With r2SCAN with HSE06 band edges, we obtain for an As atom occupying a Ge lattice site in trirutile-type Li₂GeF₆ (remark: further charges may be stable) a ZPL for capture of a valence-band hole (initial charge state -1) of 5.28 eV, a Franck-Condon shift dFC for capture of a hole by a center of charge -1 of 2.05 eV, a mean phonon energy ħω for hole capture at q = -1 of 60 meV, a lower bound to the Huang-Rhys S factor for hole capture at a centre in charge state -1 of 34.4, a classical energy barrier for hole capture by multiphonon emission at charge -1 of 1.27 eV and an emission peak energy for radiative hole capture in charge state -1 of 3.23 eV.

Calculations on Cs₂Te₂ [Pbam, No. 55] with r2SCAN + SOC (remark: The undoped crystal's own electrons and holes change the coefficient by 10 μV/K or more up to 10¹⁸ per cm³ at 900 K, and the second set's often at heavier doping and lower temperature too. Those values hang on the gap, and on giving electrons and holes the same relaxation time. r2SCAN usually makes a gap too narrow. HSE06 gives these bands a gap of 1.74 eV) yield a 600 K conductivity-to-relaxation-time ratio (undoped) of 3.2e-05 ×10¹⁸ per Ω m s and a 900 K conductivity-to-relaxation-time ratio (undoped) of 0.0034 ×10¹⁸ per Ω m s.

With DFT-r2SCAN, we obtain for K3PO4 [Pnma] a bandgap pressure coefficient αP of 116 meV/GPa, a theoretical dE_g/d ln V of -4.95 eV, a theoretical change in the smallest direct energy gap per unit volumetric strain of -4.95 eV and a B of 42.7 GPa.

With DFT-r2SCAN, we obtain for LaW2B6 [Immm] a L* (CIELAB colour) of 76, a CIE a* of 0.00, a CIE b* of 5 and a metric chroma C*ab of 5.

With DFT-r2SCAN, we obtain for SnMnTi [P6₃/mmc, No. 194] a density of states at the Fermi energy including spin-orbit interaction of 0.57 per eV per atom.

Calculations on HfCa₆O₈ [Fm3̄m, No. 225] with DFT-r2SCAN yield a compression modulus of 109 GPa.

With r2SCAN with HSE06 band edges, we obtain for P on Ga's site in CuPt-ordered Ga2AsP [R3m] (site 3a at 0 0 0, in the growth that favours it most) a defect formation energy at mid-gap of 2.31 eV.

Calculations on the (110) surface of AlFeMnTi [F4̄3m, No. 216] with DFT-r2SCAN yield an E_vac − EF of 4.5 eV.

Calculations on SnK₂I₄ [Cmmm, No. 65] with r2SCAN+rVV10 yield an electron occupation of the 3p subshell per potassium atom of 6.0, a K 3p-band center vs. VBM (occupied states) of -13.10 eV, an electron occupation of the 5s subshell per tin atom of 2.0, a Sn 5s-band center vs. VBM (occupied states) of -5.12 eV, an electron occupation of the 5p subshell per tin atom of 1.6 and an electron occupation of the 5p subshell per iodine atom of 5.5.

Calculations on ordered Cd₀.₈₇₅Hg₀.₁₂₅O [Cmmm, No. 65] with r2SCAN+D3(BJ) yield a volume per atom of 13 Å3/atom.

With DFT-r2SCAN, we obtain for SnRh₈ [I4/mmm, No. 139] a heat of formation of -0.1 eV/atom.

Calculations on orthorhombic MoGe₂ with DFT-r2SCAN (remark: may be too low, without LO-TO splitting) yield a largest phonon frequency in the Brillouin zone of 316 cm⁻¹.

With r2SCAN + SOC, we obtain for electrons in baddeleyite-type NbON [P21/c] a thermoelectric power at 600 K and a carrier density of 1e+18 cm⁻³ of -706 μV K⁻¹, a thermoelectric power at 600 K and a carrier density of 1e+19 cm⁻³ of -508 μV K⁻¹, a thermoelectric power at 600 K and a carrier density of 1e+20 cm⁻³ of -321 μV K⁻¹ and a thermoelectric power at 600 K and a carrier density of 1e+21 cm⁻³ of -176 μV K⁻¹.

With r2SCAN+U, we obtain for hexagonal FeNaCs₂F₆ an energy above the hull (EAH) of 0.0 meV per atom and a mass per unit volume of 4.43 g/cm^3.

With DFT-PBEsol, we obtain for Zr₄N₂O₅ [I4cm, No. 108] (-1% biaxial strain in the (110) plane) a volume per atom of 12 Å3/atom.

With r2SCAN+rVV10, we obtain for 76.3SnO₂·16.1GeO₂·7.5Ga₂O₃ glass (remark: a learned potential made the glass) an isochoric specific heat capacity from harmonic phonons at 500 K of 0.476 J/g·K and an isochoric specific heat capacity from harmonic phonons at 600 K of 0.493 J/g·K.